First-principles data

compound	space group	method	result
Ag2Mo3Te3O16	C2	r²SCAN	4d-projected electron count per Ag site in the occupied bands 9.9; occupied Ag 4d band center relative to the valence band maximum -1.28 eV; 4d-projected electron count per Mo site in the occupied bands 3.4; occupied Mo 4d band center relative to the valence band maximum -4.93 eV; 5s-projected electron count per Te site in the occupied bands 1.4; occupied Te 5s band center relative to the valence band maximum -8.66 eV
RbCuCoSe3	P21/m	r²SCAN	4p-projected electron count per Se site in the occupied bands 4.7; occupied Se 4p band center relative to the Fermi level -3.15 eV
LiMg4V3O12	I-42d	r²SCAN	3d-projected electron count per V site in the occupied bands 2.9; occupied V 3d band center relative to the valence band maximum -3.06 eV; 2p-projected electron count per O site in the occupied bands 5.0; occupied O 2p band center relative to the valence band maximum -1.96 eV
PtTe	R-3m	r²SCAN+rVV10	5d-projected electron count per Pt site in the occupied bands 8.9; occupied Pt 5d band center relative to the Fermi level -3.46 eV; 5s-projected electron count per Te site in the occupied bands 1.9; occupied Te 5s band center relative to the Fermi level -11.68 eV; 5p-projected electron count per Te site in the occupied bands 4.0; occupied Te 5p band center relative to the Fermi level -3.51 eV
SbO(PO4)	Fddd	r²SCAN	2p-projected electron count per O site in the occupied bands 5.0; occupied O 2p band center relative to the valence band maximum -2.52 eV
V2Mo13	P-1	r²SCAN	3d-projected electron count per V site in the occupied bands 3.8; occupied V 3d band center relative to the Fermi level -1.95 eV; 4d-projected electron count per Mo site in the occupied bands 5.2; occupied Mo 4d band center relative to the Fermi level -2.83 eV
ScMg2Pt	F-43m	r²SCAN	3d-projected electron count per Sc site in the occupied bands 2.1; occupied Sc 3d band center relative to the Fermi level -1.80 eV; 5d-projected electron count per Pt site in the occupied bands 9.2; occupied Pt 5d band center relative to the Fermi level -3.39 eV
Li6Fe2O7	P-1	r²SCAN+U	3d-projected electron count per Fe site in the occupied bands 5.7; occupied Fe 3d band center relative to the valence band maximum -5.17 eV; 2p-projected electron count per O site in the occupied bands 5.2; occupied O 2p band center relative to the valence band maximum -2.26 eV
FeCl2·2H2O	C2/m	r²SCAN+U+rVV10	3d-projected electron count per Fe site in the occupied bands 6.2; occupied Fe 3d band center relative to the valence band maximum -3.33 eV; 2p-projected electron count per O site in the occupied bands 5.1; occupied O 2p band center relative to the valence band maximum -5.69 eV; 1s-projected electron count per H site in the occupied bands 0.4; occupied H 1s band center relative to the valence band maximum -8.46 eV
LaZrRh	P4/nmm	r²SCAN	4d-projected electron count per Rh site in the occupied bands 8.3; occupied Rh 4d band center relative to the Fermi level -2.94 eV
Cs4La3YO8	R-3m	r²SCAN	5p-projected electron count per Cs site in the occupied bands 5.9; occupied Cs 5p band center relative to the valence band maximum -8.02 eV; 5d-projected electron count per La site in the occupied bands 1.2; occupied La 5d band center relative to the valence band maximum -1.48 eV; 4f-projected electron count per La site in the occupied bands 0.2; occupied La 4f band center relative to the valence band maximum -0.62 eV
C14H12N2O8	P-1	r²SCAN+rVV10	2p-projected electron count per C site in the occupied bands 2.5; occupied C 2p band center relative to the valence band maximum -5.47 eV; 1s-projected electron count per H site in the occupied bands 0.6; occupied H 1s band center relative to the valence band maximum -6.70 eV; 2p-projected electron count per O site in the occupied bands 4.7; occupied O 2p band center relative to the valence band maximum -3.32 eV